Computed values

We ran r2SCAN meta-GGA on Ba3OPb (space group Imma, #74) and found that its cell volume V is 662.4 Å³, its number of atoms in the cell is 20 and its volume per atom is 33.12 Å³.

We ran r2SCAN+U on FeLi4O6Pb (space group C2, #5) and found that its unit cell volume (24 atoms) is 234.5 Å³.

When Cs3F6Ti (space group Immm, #71) is calculated with r2SCAN+U, the unit cell volume (20 atoms) is 436.0 Å³.

We ran r2SCAN+rVV10 on As2CsGe2Nb2 (space group I4/mmm, #139) and found that its volume of the unit cell is 299.7 Å³, its number of atoms in the cell is 14 and its volume per atom is 21.41 Å³.

We ran HSE06 hybrid DFT on CuAlSbI (space group Pmm2) and found that its conventional cell volume is 119.2 Å³ and its number of atoms in the cell is 4.

When Cs2RbAs2 (space group C2/c) is calculated with r2SCAN+rVV10, the conventional cell volume (20 atoms) is 795.2 Å³.

When AlInO3 (space group I4/mcm, #140) is calculated with r2SCAN meta-GGA, the unit cell volume is 197.4 Å³ and the number of atoms in the cell is 20.

We ran r2SCAN meta-GGA on In2O7Sn2 (space group Fd-3m, #227) and found that its conventional cell volume (Z = 8) is 1072 Å³ and its volume per atom is 12.18 Å³.

We ran r2SCAN meta-GGA on NbNi15Sb4 (space group P4/mmm, #123) and found that its unit cell volume (Z = 1) is 250.0 Å³ and its volume per atom is 12.50 Å³.

We ran DFT (PBEsol) on Mg3STe2 (space group Immm, #71) and found that its volume of the unit cell (Z = 2) is 274.8 Å³ and its volume per atom is 22.90 Å³.

We ran r2SCAN meta-GGA on Hf15O48VZn16 (space group P1, #1) and found that its cell volume is 928.0 Å³ and its number of formula units Z is 1.

When Hf5Zr3O4 (space group Cm) is calculated with DFT (PBEsol), the unit cell volume (24 atoms) is 363.3 Å³ and the volume per atom is 15.14 Å³.

We ran r2SCAN+rVV10 on Sr2InSbP (space group P21/m) and found that its cell volume is 325.4 Å³ and its number of atoms in the cell is 10.

We ran r2SCAN+U+rVV10 on cubic nickel oxide and found that its unit cell volume is 72.48 Å³ and its number of formula units Z is 4.

When hafnium oxide (space group P42/nmc, #137) is calculated with DFT (PBE), the conventional cell volume is 67.95 Å³, the number of atoms in the cell is 6 and the volume per atom is 11.32 Å³.

When SrCaPbSnO6 (space group Pc) is calculated with GAM, the cell volume V (Z = 2) is 285.9 Å³.